According to HSE06 + SOC, electron transport in SiSeS [C2/m, #12] has a S (600 K, doping 1e+18 cm⁻³) of -612 μV/K, a S (600 K, doping 1e+19 cm⁻³) of -414 μV/K, a S (600 K, doping 1e+20 cm⁻³) of -222 μV/K and a S (600 K, doping 1e+21 cm⁻³) of -77 μV/K. At the HSE06 level, F_i–N_O in ZnGaInO4 [P2/m, #10] (ordered alloy) (remark: N_O–F_i(+2) can rearrange into a lower defect; N_O–F_i can rearrange into a lower defect; shallow levels aren't counted) shows a most positive stable net charge of 2 e. According to r2SCAN+rVV10, C15H12BrN3O [P21, #4] has a volume per atom of 10.1 Å³/atom. According to r2SCAN+rVV10, Ca6TeSe5 [C2/m, #12] has an rms displacement of Se along the a axis at 298 K of 0.092 Å, an rms displacement u_rms of Se along [010] at T = 298 K of 0.092 Å and a u_rms of Se along c at 298 K of 0.092 Å. According to r2SCAN+rVV10 shifted to the HSE06 gap, IrRbTe2 [R-3m, #166] has a calculated absorption edge offset above E_g of 0.10 eV, a photon energy at which the direct absorption coefficient reaches 10 μm⁻¹ of 1.98 eV, an α at 589 nm (direct transitions only) of 18 per μm and an ideal PCE at 0.5 μm absorber thickness (direct transitions only) of 26.9 %. According to r2SCAN+U, MnGe2F6 [C2/c, #15] has a depth of the other spin channel's band edge below the valence band maximum of 0.58 eV and a width of the fully spin-polarized energy window above the CBM of 0.19 eV. According to r2SCAN+U, Mn3OF5 [P2/m, #10] has an average partial charge on manganese by Bader partitioning of 1.74 e, an average partial charge on oxygen by Bader partitioning of -1.16 e and an average partial charge on fluorine by Bader partitioning of -0.81 e. At the OFR2 level, AgZr2Si [P4/mmm, #123] shows a volume per atom of 18.2 Å³/atom. At the r2SCAN+rVV10 level, a random mixed crystal of PbxLa1−xTe (x = 0.5) [Fm-3m, #225] (remark: The cell didn't keep the structure that is given, since its atoms moved up to 1.4 Å from their sites, so its values are those of a distorted form) shows a volume per atom of 35.1 Å³/atom. According to BEEF-vdW, Ga3Co2Mn [P4/mmm, #123] (remark: doubtful: it includes the strain energy of another functional's geometry) has an E_f of -0.19 eV/atom. According to r2SCAN+rVV10 shifted to the HSE06 gap, C9H3BrOS2 [P-1, #2] has a photon energy at which the direct absorption coefficient reaches 1 μm⁻¹ of 2.82 eV, a calculated absorption edge offset above E_g of 0.10 eV, an α at 589 nm (direct transitions only) of 0.00 per μm and an ideal PCE at 0.5 μm absorber thickness (direct transitions only) of 6.8 %. At the PBEsol level, a Br_S center (site 3 of 4) in Ag2SbAlS4 [P1, #1] (substitution level 1/16) shows a calculated largest E_g near the Fermi energy of 0.857 eV and a calculated E_gap (HOMO-LUMO) of 0.000 eV. At the r2SCAN with HSE06 band edges level, a H_i center in ScY3O6 [Cmc21, #36] (in the growth environment that most promotes this defect) shows a formation energy with the Fermi level at midgap of 0.91 eV. According to r2SCAN, MnFeCo2 [Fm-3m] has a volume per atom of 11.5 Å³/atom. According to r2SCAN+rVV10, C6H15BaO13P3 [P-1, #2] has a Ba 5p electron count per atom (filled states) of 6.0, an occupied Ba 5p band center relative to the valence band maximum of -9.74 eV, a H 1s electron count per atom (filled states) of 0.4, an occupied H 1s band center relative to the valence band maximum of -6.27 eV, a C 2p electron count per atom (filled states) of 3.0 and an occupied C 2p band center relative to the valence band maximum of -4.06 eV. According to r2SCAN, SnAg6Ca12 [Im-3, #204] has an average partial charge on calcium by Bader partitioning of 1.22 e, an average partial charge on silver by Bader partitioning of -1.92 e and an average partial charge on tin by Bader partitioning of -2.98 e. According to r2SCAN, La2MgZn4Al3 [P-4m2] has an average partial charge on lanthanum by Bader partitioning of 1.41 e, an average partial charge on magnesium by Bader partitioning of 1.43 e, an average partial charge on zinc by Bader partitioning of -1.37 e and an average partial charge on aluminum by Bader partitioning of 0.41 e. According to r2SCAN, eta6-Sn4Cu5 [C2, #5] has a Cu 3d electron count per atom (filled states) of 9.7, an occupied Cu 3d band center relative to the Fermi level of -3.63 eV, a Sn 5s electron count per atom (filled states) of 1.6, an occupied Sn 5s band center relative to the Fermi level of -7.43 eV, a Sn 5p electron count per atom (filled states) of 2.9 and an occupied Sn 5p band center relative to the Fermi level of -3.60 eV. At the PBEsol level, Sr2HfSnO6 [C2/m] shows a volume per atom of 13.4 Å³/atom. At the PBEsol level, In2TlCsI4 [P2/m, #10] (+1% strain along [010], no Poisson relaxation) shows an average ε_∞ of 5.536 and a directionally averaged long-wavelength refractive index of 2.353. According to r2SCAN+U, La2CoSnO6 [P21/c] has an absolute value of the nuclear quadrupole coupling constant of cobalt of 100 MHz, a highest NQR transition frequency for Co of 21.3 MHz, an electric field gradient (EFG) V_zz at tin nuclei of -1.64 ×10²¹ V/m² and a η_Q(Sn) of 0.70. According to r2SCAN, Hf0.75Lu0.16Al0.09O0.75N0.75 glass (remark: a learned potential made the glass) has an ε_s of 24.0. According to r2SCAN+rVV10, hexagonal TlInS2(0001) with a hexagonal NiSb(0001) overlayer (remark: this method failed a lab check: work of separation) has an ideal work of separation (W_sep) of 1.08 J m⁻². According to r2SCAN, ZrCuSn2 [P4/nmm] has a total magnetic moment per atom of 0.00 μB per atom.